Crystal & Space group & System & Theory & Remark & Result \\
\hline
Ti₄Ir₂Co₄NiPtAl₄ & I-42m & - & PBEsol+DMFT & - & maximum long-time d-shell magnetic moment in the paramagnetic phase 0.758 Bohr magnetons; max. d-shell μ_inst 1.561 Bohr magnetons; ratio of the quasiparticle effective mass to the band mass 2.091 \\
stannite-type Cu₂HgSiTe₄ & - & Ru at the Cu position (Ru_Cu), site fraction 1/8 & PBEsol+DMFT & - & maximum long-time d-shell magnetic moment in the paramagnetic phase 1.456 Bohr magnetons; max. d-shell μ_inst 1.905 Bohr magnetons \\
W₅Co & Cmmm & - & PBEsol+DMFT & - & maximum long-time d-shell magnetic moment in the paramagnetic phase 1.031 Bohr magnetons; max. d-shell μ_inst 1.661 Bohr magnetons; ratio of the quasiparticle effective mass to the band mass 2.128 \\
V & Fd-3m & - & PBEsol+DMFT & - & maximum long-time d-shell magnetic moment in the paramagnetic phase 0.338 Bohr magnetons; max. d-shell μ_inst 1.997 Bohr magnetons; ratio of the quasiparticle effective mass to the band mass 1.277 \\
YCo2Ge2 & I4/mmm & - & PBEsol+DMFT & - & maximum long-time d-shell magnetic moment in the paramagnetic phase 0.206 Bohr magnetons; max. d-shell μ_inst 1.411 Bohr magnetons; ratio of the quasiparticle effective mass to the band mass 1.340 \\
CdMnSn & P4/nmm & - & PBEsol+DMFT & not the ground state & maximum long-time d-shell magnetic moment in the paramagnetic phase 3.479 Bohr magnetons; max. d-shell μ_inst 3.621 Bohr magnetons \\
Cr₄FeCoAl₆ & Amm2 & - & PBEsol+DMFT & not the ground state & maximum long-time d-shell magnetic moment in the paramagnetic phase 2.787 Bohr magnetons; max. d-shell μ_inst 3.159 Bohr magnetons \\
NbZr₂CN₂ & I4mm & lattice fixed to that of HfZr₂CN₂ & PBEsol+DMFT & - & maximum long-time d-shell magnetic moment in the paramagnetic phase 0.105 Bohr magnetons; max. d-shell μ_inst 1.624 Bohr magnetons; ratio of the quasiparticle effective mass to the band mass 1.067 \\
MgRhCuSn & F-43m & - & PBEsol+DMFT & - & maximum long-time d-shell magnetic moment in the paramagnetic phase 0.053 Bohr magnetons; max. d-shell μ_inst 1.025 Bohr magnetons; ratio of the quasiparticle effective mass to the band mass 1.058 \\
Pd₃Cd & Pm-3m & - & PBEsol+DMFT & - & maximum long-time d-shell magnetic moment in the paramagnetic phase 0.045 Bohr magnetons; max. d-shell μ_inst 0.558 Bohr magnetons; ratio of the quasiparticle effective mass to the band mass 1.070 \\
(10-10)-oriented K₂MnGeF₆ surface & R-3 & slab thickness = 7.0 Å & PBEsol+DMFT & - & maximum long-time d-shell magnetic moment in the paramagnetic phase 4.899 Bohr magnetons; max. d-shell μ_inst 4.909 Bohr magnetons \\
Co₂Ni₂Cu & P-3m1 & - & PBEsol+DMFT & - & maximum long-time d-shell magnetic moment in the paramagnetic phase 0.762 Bohr magnetons; max. d-shell μ_inst 1.603 Bohr magnetons; ratio of the quasiparticle effective mass to the band mass 2.091 \\
ZnTiH₆ & R-3m & - & PBEsol+DMFT & - & maximum long-time d-shell magnetic moment in the paramagnetic phase 0.229 Bohr magnetons; max. d-shell μ_inst 1.610 Bohr magnetons; ratio of the quasiparticle effective mass to the band mass 1.208 \\
LaPd₄Hg & F-43m & - & PBEsol+DMFT & - & maximum long-time d-shell magnetic moment in the paramagnetic phase 0.031 Bohr magnetons; max. d-shell μ_inst 0.664 Bohr magnetons; ratio of the quasiparticle effective mass to the band mass 1.062 \\
Sc₅Ru₄Ga & P4/mmm & - & PBEsol+DMFT & - & maximum long-time d-shell magnetic moment in the paramagnetic phase 0.048 Bohr magnetons; max. d-shell μ_inst 1.435 Bohr magnetons; ratio of the quasiparticle effective mass to the band mass 1.064 \\
V₂MoGe₂ & P4/mbm & - & PBEsol+DMFT & - & maximum long-time d-shell magnetic moment in the paramagnetic phase 0.330 Bohr magnetons; max. d-shell μ_inst 1.908 Bohr magnetons; ratio of the quasiparticle effective mass to the band mass 1.317 \\
Fe₃Pt₂ & P-3m1 & lattice fixed to that of Fe₃Ni₂ & PBEsol+DMFT & - & maximum long-time d-shell magnetic moment in the paramagnetic phase 2.015 Bohr magnetons; max. d-shell μ_inst 2.477 Bohr magnetons \\
W₅MoN₆ & P3m1 & - & PBEsol+DMFT & - & maximum long-time d-shell magnetic moment in the paramagnetic phase 0.126 Bohr magnetons; max. d-shell μ_inst 1.752 Bohr magnetons; ratio of the quasiparticle effective mass to the band mass 1.021 \\
FeNi₅ & P4/mmm & - & PBEsol+DMFT & - & maximum long-time d-shell magnetic moment in the paramagnetic phase 2.168 Bohr magnetons; max. d-shell μ_inst 2.568 Bohr magnetons \\
CsMnAs & P4/nmm & neutral Cs monovacancy (V_Cs), 24 atoms/cell & PBEsol+DMFT & - & maximum long-time d-shell magnetic moment in the paramagnetic phase 3.374 Bohr magnetons; max. d-shell μ_inst 3.575 Bohr magnetons \\
Cs2MgFeC6N6 & Fm-3m & B substituting for C, 1 in 12 & PBEsol+DMFT & - & maximum long-time d-shell magnetic moment in the paramagnetic phase 0.955 Bohr magnetons; max. d-shell μ_inst 1.642 Bohr magnetons \\
Hf₄MnCu & P4/mmm & +1% axial strain along [100] at fixed cross-section & PBEsol+DMFT & - & maximum long-time d-shell magnetic moment in the paramagnetic phase 0.904 Bohr magnetons; max. d-shell μ_inst 2.012 Bohr magnetons; ratio of the quasiparticle effective mass to the band mass 1.435 \\
Pt4In & - & (100) film, about 9 Å thick ({310} on the underlying cubic axes), with Ni for the outermost Pt & PBEsol+DMFT & - & maximum long-time d-shell magnetic moment in the paramagnetic phase 0.769 Bohr magnetons; max. d-shell μ_inst 1.052 Bohr magnetons \\
V₃Ni & Pm-3n & - & PBEsol+DMFT & - & maximum long-time d-shell magnetic moment in the paramagnetic phase 0.303 Bohr magnetons; max. d-shell μ_inst 1.904 Bohr magnetons; ratio of the quasiparticle effective mass to the band mass 1.370 \\